- rhombohedral silver bismuthate (R-3, No. 148): HSE06 magnetic moment per formula unit 0.00 μB
- rhombohedral Mg₂MnBr₆ (R-3, No. 148): rev-vdW-DF2 (remark: another spin order may be lower) total spin moment 5.00 μB/formula unit